Task: estimate the PBEsol+DMFT result for MnAl6Ge2 (P-62m).
Answer: γ 15.606 mJ/(mol K²)

Task: estimate the PBEsol+DMFT result for CrZrWN3 (P3m1, #156).
Answer: γ 12.132 mJ/(mol K²)

Task: estimate the r2SCAN result for Ba2Au3Ga4Si (P-4m2, #115).
Answer: hull distance 38 meV atom⁻¹, cohesive energy 3.58 eV/atom, density of states at the Fermi level 0.51 per eV per atom, bare linear specific-heat coefficient γ_b 12.1 mJ/(mol K²), density ρ 8.66 g/cc and formation enthalpy with spin-orbit coupling -0.561 eV/atom

Task: estimate the r2SCAN+rVV10 result for amorphous Al51Hf49 oxide (remark: a learned potential made the glass).
Answer: phonon entropy at 300 K 2.02 k_B per atom and E_ZPE 78.8 meV atom⁻¹